Task: estimate the r²SCAN+SOC result for AuGaS₂ in I-42d.
Answer: conventional cell volume 336.6 Å³ and number of formula units Z 4

Q: What does BEEF-vdW give for Ti₂PdAg in Fm-3m?
A: The unit-cell volume is 274.5 Å³ and the number of formula units Z is 4.

Q: What does DFT-PBEsol give for Mn₂Co₅Ni in P4/mmm (remark: doubtful)?
A: The cell volume V (Z = 1) is 81.61 Å³.

Q: What does DFT-PBEsol give for Sr₂AgP in R-3m?
A: The volume of the conventional unit cell (hexagonal axes) is 380.0 Å³ and the number of formula units Z is 3.

Task: estimate the DFT-r2SCAN result for Ca2Ni3Ge5 in Ibam.
Answer: cell volume V (Z = 4) 666.4 Å³

Task: estimate the PET-OMat-S (machine-learned potential) result for SrMnO3 in I4/mcm.
Answer: cell volume V (20 atoms) 233.3 Å³

Q: What does DFT-r2SCAN give for GdMo₂SbO₉ in C2/c?
A: The volume of the conventional unit cell (Z = 8) is 1659 Å³ and the volume per atom is 15.95 Å³.

Task: estimate the DFT-PBEsol result for TmMn2Ge2 in I4/mmm.
Answer: volume of the unit cell (Z = 2) 161.0 Å³ and volume per atom 16.10 Å³